DFT results

Q: What does GGA-PBEsol give for CdPd2Cu in #225?
A: The lowest ω_opt(Γ) (< 0 if imaginary) is 144.1 cm^-1.

Q: What does r²SCAN give for YGaSi in #109?
A: The formation energy is -0.7 eV per atom.

Q: What does HSE give for Ag2BiF6 in C2/m?
A: The theoretical minimum direct band gap is 0.81 eV and the bandgap calculated with spin–orbit coupling (SOC) is 0.80 eV.

Task: estimate the HSE result for CoNiGeSi in #31 (on the lattice of IrNiGeSi) (remark: doubtful).
Answer: DOS near EF (about ±0.2 eV) 0.138 states/eV per atom

Q: What does r²SCAN+rVV10 give for Li2ZnSiSe4 in #121?
A: The formation energy is -0.9 eV per atom.

Q: What does r²SCAN+rVV10 give for La2PdAs in Cmcm?
A: The average imaginary part of the interband relative permittivity (800–2500 nm) is 15.

Q: What does GGA-PBEsol give for a neutral gallium-on-zirconium antisite defect in LaZr2Ga2 in #139 (25-atom cell, from the pure elements)?
A: The ΔEf is -0.5 eV.

Task: estimate the r²SCAN result for a NiPt3B2(2 0 -1) slab in #12 (terminated by Pt over PtB).
Answer: surface energy per unit area 1.4 J/m2

Task: estimate the r²SCAN+rVV10 and r²SCAN result for Mg3TeSe2 in #9 (remark: signs depend on the cell's orientation).
Answer: piezoelectric matrix element e31 (stress-charge form) 0.12 C m⁻², piezoelectric matrix element e32 (stress-charge form) 0.12 C m⁻², piezoelectric matrix element e33 (stress-charge form) -0.24 C m⁻² and piezoelectric matrix element e35 (stress-charge form) 0.00 C m⁻²

Q: What does r²SCAN+U give for Ca2MnScO6 in #14?
A: The density ρ is 4.03 g/cm³.

Task: estimate the r²SCAN+rVV10 with HSE06 band edges result for rhombohedral KNdTe2 (0001) with a cubic Si (100) overlayer, lattice match 3 (remark: 4f levels left out).
Answer: valence-band offset (Si minus KNdTe2) 0.424 eV and conduction-band offset (Si minus KNdTe2) -0.0496 eV

Q: What does r²SCAN give for bismuth oxyselenide (Bi2O2Se) in #139?
A: The 1D RMS atomic displacement (O, 0 K) is 5.7 pm, the 1D RMS atomic displacement (O, 300 K) is 9.0 pm, the 1D RMS atomic displacement (Se, 0 K) is 5.0 pm, the 1D RMS atomic displacement (Se, 300 K) is 12.2 pm, the 1D RMS atomic displacement (Bi, 0 K) is 3.5 pm and the 1D RMS atomic displacement (Bi, 300 K) is 10.3 pm.

Q: What does HSE06+BSE give for Ca2PbCl6 in #162 (+1.5% biaxial strain in the (0001) plane)?
A: The exciton binding energy (lowest direct state) is 1.028 eV, the lowest bright exciton energy is 4.023 eV and the n at 589 nm including e–h interaction is 1.973.

Q: What does r²SCAN+rVV10 with HSE06 band edges give for nitrogen at the selenium position in Ag2CdSiTeSe3 in #8 (site 2a at 0.85 0 0.7, in the growth that favours it most)?
A: The formation energy with the Fermi level at midgap is 2.78 eV.

Q: What does r²SCAN give for hexagonal WSi2 in P6222?
A: The density ρ is 9.96 g/cm³, the E_compound − E_competing phases is 72 meV atom⁻¹ and the cohesive energy is 6.01 eV per atom.
Experiment gives WSi2 (P6222) a density of 10.12 g/cm³ (CrSi2 type (C40), X-ray density).

Q: What does r²SCAN+SOC give for holes in TbCl2F in C2/c?
A: The Seebeck coefficient (1e+18 cm⁻³ doping, 900 K) is 821 uV/K, the Seebeck coefficient (1e+19 cm⁻³ doping, 900 K) is 623 uV/K, the Seebeck coefficient (1e+20 cm⁻³ doping, 900 K) is 424 uV/K and the Seebeck coefficient (1e+21 cm⁻³ doping, 900 K) is 228 uV/K.